{"compound": "CsCdBiBr6 (11-20) surface", "space_group": "#149", "system": "10.9 Å slab", "method": "DFT (PBEsol)", "surface electron affinity χ [eV]": 3.7}
{"compound": "ZnAl4GeN6", "space_group": "#8", "system": "Zn_Al⁰ center (site 2 of 2), 36-site supercell", "method": "HSE06 hybrid DFT", "calculated widest gap in the density of states around E_F [eV]": 3.186, "calculated E_LUMO − E_HOMO [eV]": 0.000, "net spin magnetic moment per cell [μB]": 1, "maximum local spin moment [μB]": 0.259}
{"compound": "cubic silver phosphate", "system": "p-type carriers", "method": "r2SCAN with spin–orbit coupling", "remark": "The undoped crystal's own electrons and holes change the coefficient by 10 μV/K or more up to 10¹⁸ per cm³ at 600 K and up to 10²⁰ at 900 K, and the second set's often at heavier doping and lower temperature too. Those values, of which some even have their sign reversed, hang on the gap, and on giving electrons and holes the same relaxation time. r2SCAN usually makes a gap too narrow. HSE06 gives these bands a gap of 1.76 eV", "Seebeck coefficient (1e+18 cm⁻³ doping, 600 K) [μV K⁻¹]": 258, "Seebeck coefficient (1e+19 cm⁻³ doping, 600 K) [μV K⁻¹]": 544, "Seebeck coefficient (1e+20 cm⁻³ doping, 600 K) [μV K⁻¹]": 357, "Seebeck coefficient (1e+21 cm⁻³ doping, 600 K) [μV K⁻¹]": 171}
{"compound": "AgPd2Te3", "space_group": "#164", "method": "r2SCAN meta-GGA", "worst-axis resistivity scaling figure of merit ρ_0 × λ [×10⁻¹⁶ Ω m²]": 129}
{"compound": "Ca6Se3S2", "space_group": "C2/m", "method": "MACE-MPA-0 (machine-learned potential)", "lowest optical phonon frequency at Γ (imaginary shown as negative) [cm⁻¹]": 91.38}
{"compound": "HfZrNiIr", "space_group": "#216", "method": "r2SCAN meta-GGA", "imaginary part of the interband dielectric function at 0.5 eV": 71, "imaginary part of the interband dielectric function at 0.75 eV": 68, "imaginary part of the interband dielectric function at 1 eV": 30, "imaginary part of the interband dielectric function at 1.25 eV": 18, "imaginary part of the interband dielectric function at 1.5 eV": 16, "imaginary part of the interband dielectric function at 2 eV": 8.0}
{"compound": "CrCl", "space_group": "#139", "method": "r2SCAN meta-GGA", "magnetic moment per atom [Bohr magnetons per atom]": 0.0}
{"compound": "Al3CrS6", "space_group": "R3", "method": "r2SCAN meta-GGA", "energy offset ΔE to the next same-spin valence band [eV]": 0.00}
{"compound": "La4Sb2Te", "space_group": "#122", "method": "r2SCAN+rVV10", "bulk modulus B_0 [GPa]": 61}
{"compound": "β-silicon nitride", "space_group": "#176", "system": "C_Si-Mg_Si pair", "method": "PBE0", "remark": "some electrons of C_Si–Mg_Si(-4) may be the host's own; C_Si–Mg_Si(-4) may not be converged", "metastable (3−/4−) CTL above the VBM [eV]": 5.37}
{"compound": "Cs2RbCuF6", "space_group": "Fm-3m", "method": "r2SCAN meta-GGA", "distance to the convex hull [meV atom⁻¹]": 0.0, "cohesive energy per atom [eV atom⁻¹]": 3.71, "ρ_calc [g/cm^3]": 4.64}
{"compound": "Sr3Co(CN)3", "space_group": "#176", "method": "GW (G₀W₀@r2SCAN)", "calculated energy band gap [eV]": 2.1}
{"compound": "Cs2LiPa2Se6", "space_group": "#12", "method": "r2SCAN+rVV10", "absolute local spin moment on Pa including SOC [μB]": 0.41, "spin contribution to the total magnetic moment with SOC [μB per formula unit]": 0.88}
{"compound": "PbTi2O6", "space_group": "#12", "system": "Pb_Ti center, in equilibrium with the competing phases the host would decompose into", "method": "r2SCAN with HSE06 band edges", "ΔH_f (E_F = E_VBM + E_g/2) [eV]": 1.03}
{"compound": "La2PdCuGe4", "space_group": "#38", "method": "r2SCAN meta-GGA", "real relative permittivity (n² − k²) at 633 nm": -1.0, "Im(ε) at 633 nm": 18}
{"compound": "Hf4ZrC4", "space_group": "#87", "method": "r2SCAN meta-GGA", "calculated energy band gap [eV]": 0.0}